Calculations on MnFePtPd5 (space group Pmmm) with PBE yield a volume of the conventional unit cell (8 atoms) of 119.1 Å³.